DFT results

- vanadium monoselenide [No. 63], Fe at the vanadium position (Fe<sub>V</sub>), 1 out of 16: r²SCAN calculated widest gap near the Fermi level 0.704 eV, calculated gap between filled and empty levels 0.704 eV
- CdBe<sub>2</sub>Se<sub>3</sub> [No. 9]: r2SCAN+rVV10 net magnetic moment 0.00 μB/atom
- Fm-3m RbCl(100) on Fm-3m PbTe(100): r2SCAN+rVV10 work of separation 0.352 J/m², shortest distance across 3.43 Å, interface dipole -0.913 eV
- Ca<sub>2</sub>Ni<sub>3</sub>ZnGe<sub>4</sub> [No. 115]: r²SCAN wavelength (dip in reflectance) 410 nm, reflectance (dip in reflectance) 33 %
- Tl<sub>3</sub>CdNi<sub>4</sub>O<sub>14</sub> [No. 166]: r²SCAN (remark: the magnetic order is undecided) largest atomic moment 0.12 μB, magnetisation 0.05 T, size of the spin polarisation at Fermi level 98 %
- Tl4ZrS4 [P-1]: r2SCAN+rVV10 nearest neighbours (Zr–S) 2.52 Å, nearest neighbours (Tl–S) 2.84 Å
- Ag<sub>3</sub>Hg [No. 221]: WC density of states within about 0.4 eV of the Fermi level 0.272 states/eV per atom
- ScRhF<sub>6</sub> [No. 148], valence-band holes: r2SCAN+SOC (remark: The holes are so heavy that they may hop rather than move in bands, which the calculation assumes) Seebeck coefficient at 900 K (doping 1e+18 per cm³) 907 μV/K, Seebeck coefficient at 900 K (doping 1e+19 per cm³) 709 μV/K, Seebeck coefficient at 900 K (doping 1e+20 per cm³) 510 μV/K, Seebeck coefficient at 900 K (doping 1e+21 per cm³) 312 μV/K